{"formula": "MgSb2O6", "sg": "P42/mnm", "case": "temperature: 300, mass of: Mg, mass: 121.8", "xc": "Boltzmann equation in r2SCAN, with Mg's mass set to 121.8", "wave-like tunneling fraction of the lattice thermal conductivity at 300 K from the Boltzmann transport equation in r2SCAN with the mass of one element altered [%]": 0.93, "Γ_4ph/Γ_total of heat-carrying phonons at 300 K (r2SCAN, BTE, mass of one element changed) [%]": 3.8, "phonon MFP at 50% κL accumulation at 300 K from the r2SCAN BTE with the atomic mass of one element modified [nm]": 110.1, "κL along a at 300 K (BTE, r2SCAN, one element's mass modified) [W m-1 K-1]": 25.30, "κL along b at 300 K (r2SCAN, phonon BTE, modified mass for one element) [W m-1 K-1]": 25.30, "c-axis lattice thermal conductivity at 300 K from the Boltzmann transport equation in r2SCAN with the atomic mass of one element altered [W m-1 K-1]": 27.91}